Computed values

| crystal | symmetry | functional | result |
|---|---|---|---|
| cubic Nb3Zn | No. 223 | PET-OMat-S (machine-learned potential) | ΔH_f 0.0 eV atom⁻¹ |
| tetragonal Ca2PdSn2 | No. 127 | r2SCAN | position of the reflectivity dip 510 nm; reflectivity at the dip wavelength 49 % |